DFT results

Task: estimate the LDA result for AlB4P3As2 (R3m).
Answer: volume of the conventional unit cell (hexagonal axes, Z = 3) 412.6 Å³ and volume per atom 13.75 Å³

Q: What does OFR2 give for Pt2SnSiS2 (P21)?
A: The volume of the conventional unit cell is 212.9 Å³ and the number of formula units Z is 2.

Q: What does GGA-PBEsol give for Os2Fe4GaSn (Amm2)?
A: The volume of the conventional unit cell is 213.4 Å³ and the number of atoms in the cell is 16.

Task: estimate the r²SCAN result for Ag4InSn2Sb (Pmm2).
Answer: volume of the conventional unit cell 176.3 Å³, number of formula units Z 1 and volume per atom 22.04 Å³

Task: estimate the r²SCAN+rVV10 result for BaLuGaO2S2 (Pnma).
Answer: volume of the conventional unit cell (Z = 4) 573.7 Å³ and volume per atom 20.49 Å³

Q: What does LDA give for Sn7Si (P3m1)?
A: The volume of the conventional unit cell is 248.7 Å³ and the number of atoms in the cell is 8.

Q: What does r²SCAN+SOC give for BaSrAg2Ga2 (P-3m1)?
A: The volume of the conventional unit cell is 165.5 Å³ and the number of atoms in the cell is 6.

Task: estimate the r²SCAN+rVV10 result for Cs2CuInCl6 (Cmcm).
Answer: volume of the conventional unit cell 1056 Å³ and number of atoms in the cell 40

Task: estimate the vdW-DF3-opt2 result for Ir3Si (I4/mcm).
Answer: volume of the conventional unit cell 221.6 Å³ and number of atoms in the cell 16

Q: What does r²SCAN+rVV10 give for KLaCd2Te2S2 (R-3m)?
A: The volume of the conventional unit cell (hexagonal axes, Z = 3) is 769.2 Å³ and the volume per atom is 32.05 Å³.

Task: estimate the r²SCAN+D3(BJ) result for TaPt3Se8 (C2/m).
Answer: volume of the conventional unit cell (Z = 2) 532.0 Å³

Task: estimate the GGA-PBEsol result for MnAs2O4 (P42/mbc) (remark: not the ground state).
Answer: volume of the conventional unit cell (28 atoms) 421.2 Å³

Q: What does HSE03 give for Ag2CuRu (P4mm)?
A: The volume of the conventional unit cell is 60.17 Å³ and the number of atoms in the cell is 4.

Q: What does r²SCAN give for Mg3Co2O6 (C2/m)?
A: The volume of the conventional unit cell is 202.8 Å³ and the number of formula units Z is 2.

Q: What does r²SCAN+rVV10 give for Sr2InGeTe5 (Cmc21)?
A: The volume of the conventional unit cell is 1182 Å³ and the number of formula units Z is 4.

Q: What does SevenNet-l3i5 (machine-learned potential) give for Hf6ZrTiAs2 (P4/mmm)?
A: The volume of the conventional unit cell is 244.1 Å³ and the number of atoms in the cell is 10.

Q: What does r²SCAN give for SrSc2O4 (Pnma)?
A: The volume of the conventional unit cell (28 atoms) is 348.9 Å³.

Task: estimate the WC result for TaTi2Si2C5 (P3m1).
Answer: volume of the conventional unit cell (10 atoms) 122.3 Å³

Q: What does GGA-PBE give for zinc blende SnGe?
A: The volume of the conventional unit cell is 244.6 Å³ and the number of atoms in the cell is 8.

Q: What does LDA give for MgAg2SiS4 (I-42m)?
A: The volume of the conventional unit cell is 327.4 Å³ and the number of formula units Z is 2.

Q: What does LDA give for Sc2CoGa (P4/mmm)?
A: The volume of the conventional unit cell is 63.19 Å³ and the number of atoms in the cell is 4.

Task: estimate the PET-OMAD-S (machine-learned potential) result for ZrCuAg2 (I-4m2).
Answer: volume of the conventional unit cell (Z = 2) 132.7 Å³ and volume per atom 16.59 Å³

Q: What does r²SCAN+rVV10 give for CS2 (Pa-3)?
A: The volume of the conventional unit cell (Z = 4) is 309.5 Å³ and the volume per atom is 25.79 Å³.

Q: What does AM05 give for Rb3Na2I5 (Immm)?
A: The volume of the conventional unit cell is 854.7 Å³ and the number of atoms in the cell is 20.